Task: estimate the PBE+D3(BJ) result for NaAg3Li4S4 (P-43m).
Answer: unit cell volume 208.9 Å³ and number of atoms in the cell 12

Task: estimate the r2SCAN result for orthorhombic Cu4SnS4.
Answer: unit cell volume 658.1 Å³ and number of formula units Z 4

Task: estimate the r2SCAN result for monoclinic In4GaB3Al2Sb10 (C2).
Answer: unit cell volume (Z = 2) 1106 Å³ and volume per atom 27.66 Å³

Q: What does PBEsol give for hexagonal InGa2N3 (P63mc)?
A: The unit cell volume is 152.3 Å³, the number of atoms in the cell is 12 and the volume per atom is 12.70 Å³.

Task: estimate the PBE result for cubic RuFe (Pm-3m).
Answer: unit cell volume 25.94 Å³ and number of atoms in the cell 2

Task: estimate the GFN1-xTB (tight binding) result for monoclinic SnGe (Cm).
Answer: unit cell volume 338.2 Å³ and number of formula units Z 6

Task: estimate the r2SCAN result for monoclinic Li3Ni4TiO8 (C2/m).
Answer: unit cell volume (32 atoms) 279.7 Å³

Q: What does PET-OMat-S (machine-learned potential) give for orthorhombic zinc silicon nitride (Pna21)?
A: The unit cell volume is 169.2 Å³, the number of formula units Z is 4 and the volume per atom is 10.57 Å³.

Task: estimate the MACE-MPA-0 (machine-learned potential) result for tetragonal LuGeS (P4/nmm).
Answer: unit cell volume 116.2 Å³, number of atoms in the cell 6 and volume per atom 19.36 Å³

Q: What does r2SCAN give for monoclinic TiRhPt3 (C2/m)?
A: The unit cell volume is 297.6 Å³ and the number of atoms in the cell is 20.

Task: estimate the PET-OMat-S (machine-learned potential) result for tetragonal MgHf2Pd3 (P4/mmm).
Answer: unit cell volume (Z = 1) 107.9 Å³ and volume per atom 17.98 Å³

Task: estimate the rev-vdW-DF2 result for trigonal Sc2PCl2 (P-3m1).
Answer: unit cell volume (Z = 1) 105.5 Å³

Q: What does MACE-MPA-0 (machine-learned potential) give for trigonal Co3Pd2Ni3 (P3m1)?
A: The unit cell volume (Z = 1) is 98.17 Å³.

Task: estimate the r²SCAN+rVV10 result for tetragonal PrZnAsO (P4/nmm).
Answer: unit cell volume 147.6 Å³ and number of formula units Z 2

Task: estimate the r2SCAN result for hexagonal Nb6Mn6Ge4BAs (P-62m).
Answer: unit cell volume (18 atoms) 265.7 Å³ and volume per atom 14.76 Å³

Task: estimate the PET-MAD-S 1.6 (machine-learned potential) result for trigonal SnGeSi (P3m1).
Answer: unit cell volume (Z = 2) 155.1 Å³

Q: What does PBEsol give for trigonal ordered Si0.5Sn0.25Ge0.25 (P31m)?
A: The unit cell volume is 286.7 Å³ and the number of atoms in the cell is 12.

Q: What does LDA give for cubic MgPbF6 (Fm-3m)?
A: The unit cell volume is 510.4 Å³, the number of formula units Z is 4 and the volume per atom is 15.95 Å³.

Q: What does r²SCAN+rVV10 give for tetragonal Cu3Ga4Se8 (P-4)?
A: The unit cell volume (15 atoms) is 333.6 Å³.

Q: What does PBE give for orthorhombic Sn4S2SeTe (Pmmm)?
A: The unit cell volume is 222.2 Å³ and the number of formula units Z is 1.

Task: estimate the r2SCAN result for orthorhombic YAl2N3 (Imm2).
Answer: unit cell volume (Z = 2) 150.7 Å³ and volume per atom 12.56 Å³

Task: estimate the PET-OMAD-S+D3(BJ) (machine-learned potential) result for rhombohedral In2ScGaN4 (R3m).
Answer: unit cell volume (hexagonal axes) 267.8 Å³ and number of formula units Z 3

Q: What does PBEsol give for orthorhombic Mn5PdCo6 (Cmmm)?
A: The unit cell volume is 271.0 Å³ and the number of atoms in the cell is 24.

Task: estimate the SevenNet-l3i5 (machine-learned potential) result for Mn2Fe3Pt2Ni (Pmm2) (remark: not the ground state).
Answer: unit cell volume 98.69 Å³ and number of atoms in the cell 8